First-principles data

1. BaCu2O2 in I4/mmm: PBEsol lowest optical-branch frequency at the BZ center (negative for an imaginary mode) -242.8 cm^-1
2. CsBr4Cl in Cmcm: r2SCAN+rVV10 with independent particles and HSE06's gap, where absorption reaches 1 per μm (remark: by direct transitions alone, 0.42 eV above the indirect gap) optical absorption edge taken at α = 1 μm⁻¹ 3.47 eV